With r²SCAN+U, we obtain for Ca3Co(SeO3)4 (I41/a) a field gradient Vzz (Co) of -0.75 ×10²¹ V/m², a field gradient's asymmetry (Co) of 0.00, a quadrupole coupling size (Co) of 7.62 MHz, a highest NQR line (Co) of 1.63 MHz, a field gradient Vzz (Se) of -34.8 ×10²¹ V/m² and a field gradient's asymmetry (Se) of 0.08.
Calculations on BaLaAuSe3 (P21/m) with r²SCAN+rVV10 yield a field gradient Vzz (Ba) of 3.26 ×10²¹ V/m², a field gradient's asymmetry (Ba) of 0.38, a quadrupole coupling size (Ba) of 18.6 MHz, a highest NQR line (Ba) of 9.51 MHz, a field gradient Vzz (La) of 2.77 ×10²¹ V/m² and a field gradient's asymmetry (La) of 0.89.
Calculations on ZrTaZn4 (F-43m) with DFT-r2SCAN yield a field gradient Vzz (Zr) of -2.36 ×10²¹ V/m², a field gradient's asymmetry (Zr) of 0.00, a quadrupole coupling size (Zr) of 10.0 MHz, a highest NQR line (Zr) of 3.01 MHz, a field gradient Vzz (Ta) of -5.84 ×10²¹ V/m² and a field gradient's asymmetry (Ta) of 0.00.
Calculations on ZnAtO3(OH) (Cc) with DFT-r2SCAN yield a field gradient Vzz (H) of 4.04 ×10²¹ V/m², a field gradient's asymmetry (H) of 0.02, a quadrupole coupling size (H) of 0.279 MHz and a highest NQR line (H) of 0.211 MHz.
Calculations on Ca2CrWO6 (P-1) with r²SCAN+U yield a field gradient Vzz (Ca) of -2.89 ×10²¹ V/m², a field gradient's asymmetry (Ca) of 0.50, a quadrupole coupling size (Ca) of 2.85 MHz, a highest NQR line (Ca) of 0.595 MHz, a field gradient Vzz (Cr) of 1.56 ×10²¹ V/m² and a field gradient's asymmetry (Cr) of 0.23.
Calculations on CuCrHfS4 (P2/m) with DFT-r2SCAN yield a field gradient Vzz (Cr) of -1.13 ×10²¹ V/m², a field gradient's asymmetry (Cr) of 0.97, a quadrupole coupling size (Cr) of 4.11 MHz, a highest NQR line (Cr) of 2.36 MHz, a field gradient Vzz (Hf) of -3.66 ×10²¹ V/m² and a field gradient's asymmetry (Hf) of 0.10.
With r²SCAN+rVV10, we obtain for C12H18BBrN3P (P-1) a field gradient Vzz (Br) of 73.7 ×10²¹ V/m², a field gradient's asymmetry (Br) of 0.08, a quadrupole coupling size (Br) of 550 MHz and a highest NQR line (Br) of 275 MHz.
With r²SCAN+rVV10, we obtain for NaAgTiBr6 (P312) a field gradient Vzz (Ti) of -0.31 ×10²¹ V/m², a field gradient's asymmetry (Ti) of 0.00, a quadrupole coupling size (Ti) of 1.87 MHz, a highest NQR line (Ti) of 0.400 MHz, a field gradient Vzz (Br) of 17.7 ×10²¹ V/m² and a field gradient's asymmetry (Br) of 0.72.
With r²SCAN+rVV10, we obtain for silver tungsten sulfide (P-42m) a field gradient Vzz (Ag) of -5.29 ×10²¹ V/m², a field gradient's asymmetry (Ag) of 0.14, a field gradient Vzz (W) of -10.7 ×10²¹ V/m², a field gradient's asymmetry (W) of 0.00, a field gradient Vzz (S) of -3.53 ×10²¹ V/m² and a field gradient's asymmetry (S) of 0.72.
With DFT-r2SCAN, we obtain for HoRhSn (P-62m) a field gradient Vzz (Sn) of -8.68 ×10²¹ V/m² and a field gradient's asymmetry (Sn) of 0.69.
Calculations on Cs2UI4Br2 (P-1) with r²SCAN+U yield a field gradient Vzz (Cs) of -0.95 ×10²¹ V/m², a field gradient's asymmetry (Cs) of 0.41, a quadrupole coupling size (Cs) of 0.079 MHz, a highest NQR line (Cs) of 0.017 MHz, a field gradient Vzz (Br) of 9.07 ×10²¹ V/m² and a field gradient's asymmetry (Br) of 0.50.
Calculations on La2Ni4As3P (P-4m2) with DFT-r2SCAN yield a field gradient Vzz (La) of -0.98 ×10²¹ V/m², a field gradient's asymmetry (La) of 0.10, a quadrupole coupling size (La) of 4.88 MHz, a highest NQR line (La) of 1.05 MHz, a field gradient Vzz (P) of -4.84 ×10²¹ V/m² and a field gradient's asymmetry (P) of 0.00.
Calculations on Y3Ag2 (I4/mmm) with DFT-r2SCAN yield a field gradient Vzz (Ag) of -1.14 ×10²¹ V/m² and a field gradient's asymmetry (Ag) of 0.00.
With DFT-r2SCAN, we obtain for Ni2RuZn (P4/mmm) a field gradient Vzz (Ni) of -0.85 ×10²¹ V/m², a field gradient's asymmetry (Ni) of 0.00, a quadrupole coupling size (Ni) of 3.32 MHz, a highest NQR line (Ni) of 1.66 MHz, a field gradient Vzz (Ru) of -0.68 ×10²¹ V/m² and a field gradient's asymmetry (Ru) of 0.00.
With DFT-r2SCAN, we obtain for NaPtTeO6 (P-31c) a field gradient Vzz (O) of -11.3 ×10²¹ V/m², a field gradient's asymmetry (O) of 0.82, a quadrupole coupling size (O) of 6.98 MHz and a highest NQR line (O) of 1.90 MHz.
Calculations on CsKIn2I8 (R-3) with r²SCAN+rVV10 yield a field gradient Vzz (Cs) of -2.42 ×10²¹ V/m², a field gradient's asymmetry (Cs) of 0.00, a quadrupole coupling size (Cs) of 0.201 MHz, a highest NQR line (Cs) of 0.043 MHz, a field gradient Vzz (K) of -0.081 ×10²¹ V/m² and a field gradient's asymmetry (K) of 0.00.